We ran isotropic Eliashberg theory in r2SCAN on Ca2Pt2Cu (Immm) and found that its superconducting temperature by isotropic Eliashberg theory in r2SCAN is 0.0 K.
We ran DFT (r2SCAN) on MgAu2O4 (I41/a) and found that its gap slope with pressure is -5.1 meV/GPa, its calculated gap slope with log volume is 0.56 eV, its calculated least direct gap slope with log volume is 0.56 eV and its hydrostatic bulk modulus is 109 GPa.